Computed values

[DFT-r2SCAN] SrSb2Cr2O8 (space group R-3) (remark: another spin order may be lower): net moment per formula unit = 5.99 μB
[DFT-PBEsol] Gd2PtAl4Si2 (space group I4/mmm, No. 139) (remark: other calculations of this phase find no net moment): net magnetic moment = 13.99 μB per formula unit
[DFT-PBEsol] CuAlSnO4 (space group Imma): total spin moment = 0.29 μB per formula unit
[DFT-r2SCAN] barium thorate (space group R-3c, No. 167): total spin moment = 0.00 μB per formula unit
[DFT-r2SCAN] Co2Ni5Pd5 (space group C2/m): total magnetic moment = 9.56 μB per formula unit
[r2SCAN+rVV10] Cs2MgHgBr6 (space group Fm-3m, No. 225): total magnetic moment per formula unit = 0.00 μB
[r2SCAN+rVV10] zinc-blende InAs (space group F-43m): magnetic moment per formula unit = 0.00 μB
[DFT-r2SCAN] K4Sc5S10 (space group C2/m, No. 12): magnetic moment per formula unit = 0.00 μB
[DFT-r2SCAN] BaPtTe (space group P213, No. 198): net magnetic moment per f.u. = 0.00 μ_B
[DFT-r2SCAN] cubic perovskite lanthanum scandate (space group Pm-3m, No. 221): magnetic moment = 0.00 μB per formula unit
[WC] FeCo2Ga3 (space group P4/mmm, No. 123): net magnetic moment = 0.19 μB per formula unit
[DFT-r2SCAN] TiNbCo3Al3 (space group Pmm2, No. 25) (remark: doubtful; another spin order may be lower): net magnetic moment = 3.14 μB per formula unit
[HSE06+D3] Cu2CdSnTe4 (space group I-42m): total spin moment per formula unit = 0.00 μB
[DFT-r2SCAN] BaTi2Se5 (space group P-3m1, No. 164): net magnetic moment = 0.00 μB per formula unit
[r2SCAN+rVV10] Rb2LaThO3N (space group Pbcm): total spin moment = 0.00 μB/formula unit
[DFT-r2SCAN] HfTi2Mn (space group Immm, No. 71): total spin moment = 0.00 μB per formula unit
[r2SCAN+rVV10] PbBr3 (space group P21/c, No. 14): net magnetic moment = 0.00 μB per formula unit
[DFT (LDA)] TaCo2 (space group Fd-3m): net moment = 0.17 μB/formula unit
[DFT-PBE] LiVC2O6 (space group R32) (remark: another spin order may be lower): net magnetic moment = 2.0 μB per formula unit
[DFT-r2SCAN] Si4P2S5 (space group P42/mcm, No. 132): net moment per formula unit = 0.00 μB
[DFT-HSE06] PtMo2O8 (space group C2/c): total spin moment = 0.00 μB/formula unit
[r2SCANh] NaAu(CN)2 (space group R-3m, No. 166): net magnetic moment = 0.00 μB per formula unit
[DFT-r2SCAN] Fe5Co6Pt2Cu (space group P4mm) (remark: another spin order may be lower): net magnetic moment = 26.15 μB/formula unit
[DFT-r2SCAN] LiLu2Mg2AsS4 (space group C2/m): magnetic moment per formula unit = 0.00 μB
[PBE+U] SrMnAs2O7 (space group P-1, No. 2): total magnetic moment per formula unit = 0.00 μB
[DFT-r2SCAN] TaW7C8 (space group P-6m2, No. 187): net moment = 0.00 μB/formula unit
[r2SCAN+U] ferrous pyrophosphate (space group P-1, No. 2): total spin moment per formula unit = 0.00 μB
[DFT-r2SCAN] ScPdAu3 (space group Cm, No. 8): net magnetic moment = 0.00 μB per formula unit
[DFT-r2SCAN] SrCoAlO6 (space group P-31c, No. 163) (remark: doubtful: two programs disagree under PBEsol; another spin order may be lower): net magnetic moment = 4.00 μB/formula unit
[r2SCAN+U] Cs2CrF6 (space group Fm-3m, No. 225): magnetic moment per formula unit = 2.00 μB
[DFT-r2SCAN] Sc3HfFe8 (space group R3m, No. 160): total magnetic moment = 13.7 μB per formula unit
[DFT-r2SCAN] VPt8 (space group I4/mmm, No. 139): total magnetic moment per formula unit = 0.00 μB